First-principles data

## rutile RuO2 (101)/loellingite FeAs2 (010) stack
r²SCAN+rVV10 results
remark: this method failed a lab check: work of separation
work of separation: 1.40 J/m²